Simulation summary

When Fe2CoPt2Ni (P4mm) is calculated with MACE-MPA-0 (machine-learned potential), the volume of the conventional unit cell (Z = 1) is 79.14 Å³.
When cubic Pd (Fm-3m) is calculated with r2SCAN, the cell volume (4 atoms) is 60.29 Å³.
When hexagonal Fr2NaSb (P6_3/mmc) is calculated with r2SCAN+rVV10, the unit-cell volume (8 atoms) is 376.6 Å³.
We ran PBEsol on tetragonal PtNiAgAl3 (P4mm) and found that its unit cell volume (Z = 1) is 83.96 Å³.
We ran PET-OMat-S (machine-learned potential) on trigonal PdAuSn2 (P-3m1) and found that its unit cell volume (Z = 1) is 88.64 Å³ and its volume per atom is 22.16 Å³.
When cubic SiGe7 (P-43m) is calculated with GFN1-xTB (tight binding), the cell volume V (8 atoms) is 192.1 Å³.
We ran LDA on orthorhombic Hg4Se2STe (Amm2) and found that its unit-cell volume (16 atoms) is 458.1 Å³ and its volume per atom is 28.63 Å³.
When orthorhombic K2Te2 (Pbam) is calculated with r2SCAN+rVV10, the volume of the conventional unit cell (Z = 4) is 558.6 Å³.